* bcc Cr(100) on a cubic Gd2O3(110) substrate: r2SCAN+rVV10 shortest distance across 1.97 Å, interface dipole 2.53 eV
* Fm-3m NiSi2(111) on P42/mnm SnO2(100): r2SCAN+rVV10 shortest distance across 1.66 Å, interface dipole -1.71 eV
* trigonal Ti3O(0001) on a cubic GaSb(111)A substrate: r2SCAN+rVV10 shortest distance across 2.61 Å, interface dipole 0.909 eV
* trigonal Ta2C(10-10) on a β-BaO2H2(001) substrate: r2SCAN+rVV10 shortest distance across 1.99 Å, interface dipole 3.46 eV
* cubic RuAl(100) on a cubic CsPbCl3(100) substrate, lattice match 3: r2SCAN+rVV10 shortest distance across 2.39 Å, interface dipole 0.0814 eV
* orthorhombic V6Si5(010) on a trigonal CdAs2O6(10-10) substrate: r2SCAN+rVV10 shortest distance across 1.68 Å, interface dipole -2.52 eV
* B2 HoRh(110) on a cubic Y3Al5O12(110) substrate: r2SCAN+rVV10 shortest distance across 2.17 Å
* Im-3m W(100) on C2/c SrGeO3(10-1): r2SCAN+rVV10 shortest distance across 1.80 Å, interface dipole 0.919 eV
* fcc Au(100) on a cubic SiC2N4(100) substrate: r2SCAN+rVV10 shortest distance across 2.19 Å, interface dipole -1.79 eV
* cubic TiRu(110) on a rhombohedral BiAlO3(11-20) substrate: r2SCAN+rVV10 shortest distance across 1.97 Å, interface dipole -0.502 eV
* orthorhombic PdF4(100) on an orthorhombic LaGaO3(110) substrate: r2SCAN+rVV10 shortest distance across 1.90 Å
* tetragonal VNi3(112) on a cubic GeTe(111) substrate: r2SCAN+rVV10 shortest distance across 2.34 Å, interface dipole 1.04 eV
* cubic YP(100) on a cubic SrO(100) substrate: r2SCAN+rVV10 shortest distance across 2.16 Å, interface dipole 1.63 eV
* cubic TiN(100) on a tetragonal Cu2ZnGeS4(110) substrate: r2SCAN+rVV10 shortest distance across 1.94 Å, interface dipole -1.65 eV
* tetragonal ZrH2(101) on a hexagonal BaNiO3(10-10) substrate: r2SCAN+rVV10 shortest distance across 1.98 Å, interface dipole 1.09 eV
* Fm-3m Fe3Al(111) on P63/mmc Ti(0001): r2SCAN+rVV10 shortest distance across 2.16 Å